Cl₆KLiSe in P312 by r²SCAN+rVV10 => mean atoms-in-molecules (AIM) charge on K 0.87 e, mean atoms-in-molecules (AIM) charge on Li 0.91 e, mean atoms-in-molecules (AIM) charge on Se 1.31 e, mean atoms-in-molecules (AIM) charge on Cl -0.52 e
Al₂AuPd₆ in C2/m by r²SCAN => mean atoms-in-molecules (AIM) charge on Pd -0.50 e, mean atoms-in-molecules (AIM) charge on Au -0.53 e, mean atoms-in-molecules (AIM) charge on Al 1.77 e